Simulation summary

| compound | space group | theory | N(E_F) [per eV per atom] |
|---|---|---|---|
| BaCu₃Zn₂ | Cmcm | DFT (r2SCAN) | 0.42 |
| TbNiGa | Pnma | DFT (r2SCAN) | 0.59 |
| RhPd6Zn5 | Cmmm | DFT (r2SCAN) | 0.42 |
| Cu8Ge | I4/mmm | DFT (r2SCAN) | 0.28 |
| Ca₃Ni₂Ge₃ | Cmcm | DFT (r2SCAN) | 0.65 |
| CuGaAl | F-43m | DFT (r2SCAN) | 0.25 |
| Sr₂Ag | I4/mcm | DFT (r2SCAN) | 0.81 |
| NdNi₂Bi₂ | P4/nmm | DFT (r2SCAN) | 0.43 |
| Zr₃InN | C2/m | DFT (r2SCAN) | 0.37 |
| Mn₅Al | Cmmm | DFT (r2SCAN) | 0.63 |
| Ca2MgPd3As4 | P-4m2 | DFT (r2SCAN) | 0.41 |
| PuAsOSe2 | Pccm | DFT (r2SCAN) | 0.50 |
| CsBaHg₄ | P6/mmm | DFT (r2SCAN) | 0.63 |
| BaYPd₄In₂ | P6̄m2 | DFT (r2SCAN) | 0.48 |
| BaMgCuGa | R3m | DFT (r2SCAN) | 0.46 |
| YbPuRu₂ | R3̄m | DFT (r2SCAN) | 1.17 |